First-principles data

Crystal, Space group, System, Method, Result
LiInTe2, P-3m1, -, GGA-PBEsol, lowest optical phonon frequency at Γ (imaginary shown as negative) 85.12 cm^-1
ZnAg2BaSb, "Imm2, No. 44", -, GGA-PBEsol, lowest optical phonon frequency at Γ (imaginary shown as negative) 37.48 cm^-1
Bi2Ca3Ba3SbH3, "R32, No. 155", pressurized to 4 GPa, r²SCAN, lowest optical phonon frequency at Γ (imaginary shown as negative) 46.81 cm^-1
ZnLiCsSe2, "I-4m2, No. 119", -, GGA-PBEsol, lowest optical phonon frequency at Γ (imaginary shown as negative) 58.39 cm^-1; direction-averaged optical dielectric constant 5.401; orientationally averaged refractive index in the long-wavelength limit 2.324; Δn (n_e − n_o) -0.162
ZrSiC2, "P3m1, No. 156", pressurized to 2.5 GPa, GGA-PBEsol, "lowest optical phonon frequency at Γ (imaginary shown as negative) 164.6 cm^-1; average lattice thermal conductivity at 300 K 38.26 W/(m·K); κ_L (⊥ c, 300 K) 46.60 W/(m·K); κ_L,c(300 K) 21.59 W/(m·K); lattice thermal conductivity (κ_xx + κ_yy + κ_zz)/3 at 300 K with one isotope per element 40.49 W/(m·K)"
β-cristobalite silica, "I-42d, No. 122", -, HSE06, lowest optical phonon frequency at Γ (imaginary shown as negative) 119.8 cm^-1
ordered Sn0.5Si0.125Ge0.375, "Cm, No. 8", "ε = +1% along [001], all other strain components zero", SevenNet-0+D3(BJ) (machine-learned potential), lowest optical phonon frequency at Γ (imaginary shown as negative) 39.98 cm^-1
CaCu2, Imma, -, GGA-PBEsol, lowest optical phonon frequency at Γ (imaginary shown as negative) 100.9 cm^-1; λ_e-ph 0.186; mean free path of electrons at 300 K 16.95 nm